DFT results

Crystal; Space group; Functional; Real part of the relative permittivity at 633 nm; Optical dielectric constant (imaginary part, 633 nm)
LaPt₂Sn₂ intermetallic; P2₁/m, no. 11; r2SCAN; -3.3; 16
Zr₅Nb intermetallic; Cmmm, no. 65; r2SCAN; -3.8; 16
Y9Mg5Pt4; P4/mmm; r2SCAN; -3.4; 13
Ba₂AuIn₃Ga₄ intermetallic; P4̄m2, no. 115; r2SCAN; -3.6; 23
ScZrInGa intermetallic; P4mm, no. 99; r2SCAN; 5.1; 19
Sc₄PdCu₃ intermetallic; P4/mmm, no. 123; r2SCAN; -3.6; 6.8
PrCuSn intermetallic; P6₃/mmc, no. 194; r2SCAN; -0.52; 11
titanium sulfide (TiS); P6₃/mmc, no. 194; r2SCAN; -4.0; 18
BaMgAg2Ga; Imm2; r2SCAN; -9.2; 10
Sr4Fe3InO12; Im-3m; r2SCAN+U; 3.8; 2.8
Ca₅LaZn₆ intermetallic; Cmmm, no. 65; r2SCAN; -6.2; 13
LaMg3Pd; P21/m; r2SCAN; -12; 16
LuRh4B4; I41/acd; r2SCAN; 3.5; 21
titanium nickel carbide (TiNiC); P6̄2m, no. 189; r2SCAN; 3.7; 20
CaNiCu₂ intermetallic; R3̄m, no. 166; r2SCAN; -5.7; 17
La₆ZnIn₅ intermetallic; Cmmm, no. 65; r2SCAN; -1.6; 22